Computed values

At the r2SCAN level, rhombohedral Y2Mg7 (space group R-3m, rhombohedral) shows a calculated band-gap energy of 0.00 eV.
According to Hartree-Fock, monoclinic YGaSi2O7 (space group C2, monoclinic) has a calculated band-gap energy of 15.06 eV.
At the r2SCAN level, WC-type MoC (+1% [1-100] uniaxial strain) shows a calculated band-gap energy of 0.00 eV. When unstrained MoC (phase not stated) is measured, the band gap is 0 eV (a metal, no gap).
According to HSE06, monoclinic C23H19N3S2 (space group C2, monoclinic) has a calculated band-gap energy of 3.47 eV.
At the HSE06 level, triclinic Ge2As2O7 (space group P-1, triclinic) shows a calculated band-gap energy of 5.25 eV.
According to HSE06, tetragonal LaIr2SnSb (space group P4/nmm, tetragonal) has a calculated band-gap energy of 0.00 eV.
At the r2SCAN+U+rVV10 level, trigonal RbMnAsCl6 (space group P312, trigonal) shows a calculated band-gap energy of 3.71 eV.
At the r2SCAN+rVV10 level, tetragonal ordered Sr0.5Ca0.5Bi3 (space group P4/mmm, tetragonal) shows a calculated band-gap energy of 0.00 eV.